Simulation summary

Ta3NbCo2 (Fmm2); LDA; volume 14.8 Å³ per atom
BiTi<sub>4</sub>N (Cmcm); r²SCAN; volume 16.6 Å³ per atom
PdNi<sub>3</sub>Ti<sub>2</sub>ZrAs<sub>4</sub> (Pm); r²SCAN; volume 15.7 Å³ per atom
silver aluminum selenide (AgAlSe<sub>2</sub>) (R-3m); r²SCAN; electrons per atom (filled shells, Ag 4d) 9.8; band centre from the valence band top (filled shells, Ag 4d) -3.49 eV; electrons per atom (filled shells, Al 3p) 1.8; electrons per atom (filled shells, Se 4p) 4.6; band centre from the valence band top (filled shells, Se 4p) -2.60 eV
Bi<sub>2</sub>Mg<sub>2</sub>Ca (P-3m1), bismuth vacancy (V<sub>Bi</sub>); r2SCAN+rVV10 with HSE06 band edges; unpaired electrons (charge +1) 0.00; unpaired electrons (charge 0) 1; unpaired electrons (charge -1) 0.00
IrSr<sub>6</sub>Ba (C2/c); r²SCAN; magnetisation 0.017 T; spin polarisation at Fermi level 11 %
CrB<sub>6</sub>H<sub>16</sub> (P-1); r2SCAN+rVV10; elastic constant (C11) 24.9 GPa; elastic constant (C12) 5.9 GPa; elastic constant (C13) 4.8 GPa; elastic constant (C22) 18.8 GPa; elastic constant (C23) 6.5 GPa; elastic constant (C33) 26.8 GPa
SnIrLi<sub>2</sub> (F-43m); the RPA on formation and cohesion (on r2SCAN's orbitals); cohesive energy by the RPA 3.77 eV per atom
Cu<sub>3</sub>V<sub>0.5</sub>P<sub>1.5</sub>O<sub>8</sub> (P-1), random solid solution; r²SCAN; volume 11.2 Å³ per atom
tetragonal tin monoxide, dilute titanium substitutional on tin (Ti<sub>Sn</sub>); r2SCAN+rVV10 (remark: with a chemical potential of 0.0 eV for the replaced atom); heat of solution from its element -1.69 eV
YbPd2Al3 (P6/mmm); r²SCAN; field gradient Vzz (Pd) 4.66 ×10²¹ V/m²; field gradient's asymmetry (Pd) 0.70; quadrupole coupling size (Pd) 74.3 MHz; highest NQR line (Pd) 20.7 MHz
cubic aluminum phosphide, +1% strain applied along the [110] axis; PBEsol; calculated smallest direct gap 3.038 eV [measured: unstrained AlP (zincblende, F-43m): smallest direct gap = 3.63 eV (at zone centre, extrapolated to 0 K)]
PtV<sub>2</sub>Si<sub>2</sub> (Immm); PET-OMat-S (machine-learned potential); lowest optical phonon at the zone centre (negative if imaginary) 128.7 cm⁻¹
ScRh<sub>3</sub>(100) deposited on Rh(100), fit 2; r2SCAN+rVV10; work of separation 5.78 J/m²; shortest distance across 2.65 Å; contact potential -0.228 eV
SrRb<sub>2</sub>GeBr<sub>6</sub> (P2<sub>1</sub>/c); r2SCAN+rVV10; nearest neighbours (Ge–Br) 2.79 Å; nearest neighbours (Sr–Br) 3.00 Å; nearest neighbours (Rb–Br) 3.40 Å
Ruddlesden–Popper Ti<sub>2</sub>Sr<sub>3</sub>O<sub>7</sub> (I4/mmm), under biaxial strain of +1.5% in the (100) plane; r²SCAN; calculated band gap 2.33 eV [measured: unstrained Ti2Sr3O7 (layered perovskite, I4/mmm): band gap = 3.2 eV]